First-principles data

[r²SCAN+rVV10] monoclinic PdFe2As2Se4 (space group #14): volume of the conventional unit cell (18 atoms) = 308.0 Å³, volume per atom = 17.11 Å³
[DFT-PBEsol] NdAuSb2 (space group P4/nmm): volume of the conventional unit cell = 193.1 Å³, number of atoms in the cell = 8, volume per atom = 24.13 Å³
[r²SCAN+rVV10] orthorhombic Te3Se (space group #59): volume of the conventional unit cell (Z = 6) = 728.6 Å³
[DFT-PBEsol] monoclinic In3Cd3P3SeS2 (space group #8): volume of the conventional unit cell (24 atoms) = 614.1 Å³
[DFT-PBE] orthorhombic MnCoCuGe2 (space group #51): volume of the conventional unit cell = 135.3 Å³, number of atoms in the cell = 10
[DFT (r2SCAN)] monoclinic NiV2O6 (nickel metavanadate) (space group #14): volume of the conventional unit cell = 181.1 Å³, number of atoms in the cell = 18
[DFT-PBEsol] TaAlN (space group P4/nmm): volume of the conventional unit cell (6 atoms) = 77.96 Å³
[MACE-MPA-0 (a learned potential that was trained on PBE), at its own relaxed structure and not DFT's] α-calcium tetraborate: volume of the conventional unit cell = 989.8 Å³, number of formula units Z = 8
[r²SCAN+SOC] tetragonal HfTe (space group #109): volume of the conventional unit cell (8 atoms) = 187.7 Å³
[optB86b-vdW] tetragonal NbHfC2 (space group #123): volume of the conventional unit cell (Z = 1) = 47.32 Å³
[DFT (r2SCAN)] orthorhombic ZnGa2O4 (zinc gallate) (space group #63): volume of the conventional unit cell (Z = 4) = 266.6 Å³
[B3LYP] rock-salt zirconium carbide: volume of the conventional unit cell (8 atoms) = 106.2 Å³
[DFT-PBEsol] orthorhombic BaCO3 (barium carbonate) (space group #40): volume of the conventional unit cell (20 atoms) = 318.6 Å³, volume per atom = 15.93 Å³
[DFT-PBEsol] rhombohedral In2Ni2Mg3 (space group #166): volume of the conventional unit cell (hexagonal axes) = 364.3 Å³, number of formula units Z = 3
[DFT (r2SCAN)] tetragonal Al5N2P2Sb (space group #119): volume of the conventional unit cell (Z = 2) = 338.0 Å³
[HSEsol] Al31Sn16SbTe16 (space group P2): volume of the conventional unit cell (Z = 1) = 1902 Å³